Computed values

Boltzmann equation in r2SCAN+rVV10 predicts that CsErZnTe3 (Cmcm, #63) has a coherence fraction κ_C/(κ_P + κ_C) at 300 K in vdW-corrected r2SCAN of 6.27 %, a max-to-min anisotropy ratio of the phonon thermal conductivity at 300 K from r²SCAN BTE calculations of 3.92, a lattice contribution to the thermal conductivity along the least conducting axis at 300 K, calculated by solving the BTE with the r²SCAN functional of 0.48 W/(m K), a mode-averaged phonon linewidth normalized by frequency at 300 K in r2SCAN with van der Waals corrections of 2.1 % and a directionally averaged lattice thermal conductivity κ_L at 300 K from the r2SCAN phonon BTE of 1.19 W/(m K).